Computed values

According to r2SCAN+rVV10, Sn2MoS4Se2 (C2/m) has a cell volume V of 410.4 Å³, a number of atoms in the cell of 18 and a volume per atom of 22.80 Å³.

At the HSE06+D3(BJ) level, HfSe5 (Cmcm) shows a cell volume V of 586.2 Å³ and a number of formula units Z of 4.

According to DFT (PBEsol), Ca2PI (R-3m) has a cell volume V (hexagonal axes, Z = 3) of 343.6 Å³.

According to r2SCAN+rVV10, LaCCl (C2/m) has a cell volume V (Z = 4) of 277.8 Å³.